Q: What does GFN1-xTB (tight binding) give for Mo₂WNbS₈ in No. 187 (remark: doubtful: it relaxed to a cell whose proportions differ from the given one's by over 8%)?
A: The conventional cell volume is 206.0 Å³ and the number of formula units Z is 1.

Task: estimate the DFT (r2SCAN) result for L12 TiZn3 in Pm-3m.
Answer: unit cell volume 58.54 Å³ and number of atoms in the cell 4

Q: What does r²SCAN+rVV10 give for Mg2SnPBr3 in P-3m1?
A: The unit-cell volume is 348.5 Å³ and the number of formula units Z is 2.

Task: estimate the PBE+D3(BJ) result for AlB₅As₆ in No. 187.
Answer: cell volume (12 atoms) 228.4 Å³

Task: estimate the DFT (LDA) result for BiCr₂Br₂I in No. 25.
Answer: cell volume 154.9 Å³, number of formula units Z 1 and volume per atom 25.81 Å³

Task: estimate the DFT (PBEsol) result for LiSi₂ in No. 140.
Answer: cell volume 163.8 Å³ and number of atoms in the cell 12

Q: What does DFT (r2SCAN) give for CaSrGe in No. 62?
A: The conventional cell volume is 365.6 Å³ and the number of formula units Z is 4.

Task: estimate the r²SCAN+rVV10 result for Pt₃Gd₅Li₃Te₉ in No. 157.
Answer: cell volume 562.6 Å³ and number of formula units Z 1

Q: What does DFT (PBE) give for Al₂PtNdSi in No. 107?
A: The cell volume V is 191.6 Å³ and the number of atoms in the cell is 10.

Task: estimate the r²SCAN+rVV10 result for LiNaRb₄B₂P₄ in No. 8.
Answer: unit-cell volume 661.2 Å³, number of formula units Z 2 and volume per atom 27.55 Å³

Task: estimate the DFT (PBEsol) result for GaTlMg₆N in No. 216.
Answer: unit cell volume (36 atoms) 661.7 Å³

Q: What does PET-MAD-S 1.6 (machine-learned potential) give for Ba2LaTaO6 in I4/m?
A: The unit cell volume is 322.8 Å³ and the number of atoms in the cell is 20.

Task: estimate the r²SCAN+rVV10 result for Sn₃SbAs₂ in No. 139.
Answer: conventional cell volume (12 atoms) 302.9 Å³

Task: estimate the DFT (PBEsol) result for Cd₅S₂Se₂Te in No. 44.
Answer: unit-cell volume 556.1 Å³ and number of formula units Z 2

Q: What does DFT (PBEsol) give for Ba6As4BiSb in P31m?
A: The volume of the conventional unit cell is 453.6 Å³, the number of atoms in the cell is 12 and the volume per atom is 37.80 Å³.

Task: estimate the r²SCAN+rVV10 result for CsCuZrTe2S in Cmcm.
Answer: conventional cell volume (Z = 4) 683.3 Å³ and volume per atom 28.47 Å³